Simulation summary

Crystal; Space group; System; Theory; Maximum distance from In to its first-shell neighbors [Å]; ΔV/V [%]
InB4N5; Imm2; at 1.5 GPa; r2SCAN meta-GGA; 2.055; -0.485